First-principles data

formula; space group; functional; thermoelectric power of the undoped crystal at 600 K with density-of-states scattering [uV/K]; thermoelectric power of the undoped crystal at 900 K with density-of-states scattering [uV/K]
TlAgSe; Pnma, No. 62; HSE06 + spin-orbit coupling; -738; -490
SrZrSe3; Pnma; HSE06 + spin-orbit coupling; 211; 111